Computed values

## La2FeAgC (space group No. 123)
r²SCAN results
maximum local spin magnetic moment μ_spin within a sphere: 2.11 Bohr magnetons

## NaCuZr2F11 (space group No. 2)
HSE results
ion-clamped dielectric constant: 2.17
refractive index: 1.47
optical anisotropy Δn: 0.018
reflectivity below the band gap: 0.037
clamped-ion polarisability: 14.1 Å³ per formula unit